Simulation summary

[r²SCAN+rVV10] tetragonal Cu2BeSiTe4 in I-4, #82: conventional cell volume (Z = 2) = 396.0 Å³
[N12] In2NSb in Pmc21: volume of the unit cell = 187.5 Å³, number of atoms in the cell = 8
[LDA] tetragonal Zr2TiNi in P4/mmm, #123: volume of the conventional unit cell (Z = 1) = 68.05 Å³, volume per atom = 17.01 Å³
[r²SCAN+rVV10] monoclinic ordered Hf0.5Zr0.5Br2 in Pm, #6: conventional cell volume (6 atoms) = 146.8 Å³, volume per atom = 24.46 Å³
[PET-OMat-S (machine-learned potential)] tetragonal digallium pentatelluride in I4/m, #87: conventional cell volume = 475.4 Å³, number of formula units Z = 2, volume per atom = 33.95 Å³
[GGA-PBEsol] PtRuNi2Ge4 in Pm (remark: doubtful: it relaxed to a cell whose proportions differ from the given one's by over 8%): volume of the unit cell (8 atoms) = 116.0 Å³, volume per atom = 14.50 Å³
[r²SCAN+SOC] RhPt5 in C2/m: volume of the unit cell = 180.5 Å³, number of atoms in the cell = 12
[GGA-PBEsol] orthorhombic MgRuGa in Cmcm, #63: cell volume = 186.1 Å³, number of formula units Z = 4
[r²SCAN] tetragonal Y2Au3Ga4Al in P-4m2, #115: unit cell volume (10 atoms) = 191.9 Å³
[r²SCAN] trigonal Ti15VSi8 in P-3m1, #164: volume of the unit cell = 356.2 Å³, number of atoms in the cell = 24, volume per atom = 14.84 Å³
[r²SCAN+rVV10] monoclinic Li5InSe4 in P2_1/m, #11: cell volume V (Z = 2) = 403.4 Å³
[BEEF-vdW] La3YAu4Ge4 in C2/m: unit-cell volume = 573.3 Å³, number of formula units Z = 2, volume per atom = 23.89 Å³
[r²SCAN+D4] orthorhombic bismuth oxyiodate in Pca2_1, #29: cell volume (24 atoms) = 355.7 Å³
[r²SCAN+rVV10] hexagonal RbNb3S6 in P-62m, #189: unit cell volume (Z = 1) = 245.2 Å³
[GGA-PBEsol] B20 CoSi in P213: volume of the unit cell (Z = 4) = 84.39 Å³
[r²SCAN+rVV10] rhombohedral rubidium germanium chloride in R3c, #161: volume of the conventional unit cell (hexagonal axes, Z = 6) = 887.1 Å³